Simulation summary

orthorhombic GaRhNb$_{2}$ [Pmmm] was studied in DFT (r2SCAN), where its unit cell volume (4 atoms) equals 63.40 Å³.
tetragonal Ni$_{4}$Re [I4/m] was studied in r2SCAN+rVV10, where its volume of the unit cell (10 atoms) equals 110.5 Å³.
tetragonal VNbLu$_{2}$O$_{8}$ [I-4] was studied in DFT (r2SCAN), where its unit cell volume (Z = 2) equals 281.0 Å³.
Within DFT (r2SCAN), monoclinic Nb$_{2}$SrO$_{6}$ [C2/c] is found to have a unit cell volume of 464.8 Å³ and a number of atoms in the cell of 36.